Compound  Space group  Case  Theory  E_vac − E_VBM [eV]
Ca2TaVO6  P21/c  (010) surface, ending in 2 O over Ca, from the bulk band edges  r²SCAN+U  4.8
AlRhFeTi (100) surface  #216  top layer a half-occupied layer of FeRh, then TiAl, from the bulk band edges  HSE06  3.8
Ba3Si4P6 (10-1) surface  #11  top layer a half-occupied layer of Ba, then Si, from the bulk band edges  HSE06  2.9
PtCa2O4 (100) surface  #55  top layer O, then O and Ca, from the bulk band edges  r²SCAN  4.9